Simulation summary

Sr4Se2BrCl3 in Cm
functional: PET-MAD-S 1.6 (machine-learned potential)
lowest optical phonon at the zone centre (negative if imaginary): 59.89 cm⁻¹

Ni2Ru3 in Immm
functional: SevenNet-l3i5 (machine-learned potential)
lowest optical phonon at the zone centre (negative if imaginary): 73.50 cm⁻¹